- YCuBN (space group P4/nmm): r2SCAN Y-4d N(EF) per eV per Y atom 0.34, Cu-3d N(EF) per eV per Cu atom 0.16, B-2p N(EF) per eV per B atom 0.35, N-2p N(EF) per eV per N atom 0.16
- V₂Ni₁₃ (space group P1̄): r2SCAN V-3d N(EF) per eV per V atom 0.84, Ni-3d N(EF) per eV per Ni atom 0.93
- Ta₅Al₃ (space group Cmmm): r2SCAN Ta-5d N(EF) per eV per Ta atom 0.69, Al-3p N(EF) per eV per Al atom 0.17
- Pt₆Zn₈Ga (space group R3̄): r2SCAN Pt-5d N(EF) per eV per Pt atom 0.26, Zn-3d N(EF) per eV per Zn atom 0.012, Ga-4s N(EF) per eV per Ga atom 0.11, Ga-4p N(EF) per eV per Ga atom 0.48